Simulation summary

CuNi5Te8 (I-4m2), substitutional magnesium on the nickel site (4-fold site), 1 out of 10
functional: PBEsol
density of states within about 0.4 eV of the Fermi level: 0.618 states/eV per atom

Sc4SnBi (Imma)
functional: GAM
density of states within about 0.4 eV of the Fermi level: 0.920 states/eV per atom

TaMo3Si2Ge6 (Pm), substitutional titanium on the molybdenum site (next to 5 Ge and 4 Si), 1 out of 6
functional: HSE06
density of states within about 0.4 eV of the Fermi level: 0.267 states/eV per atom

Sc2C (Fd-3m)
functional: r2SCAN
density of states within about 0.4 eV of the Fermi level: 0.650 states/eV per atom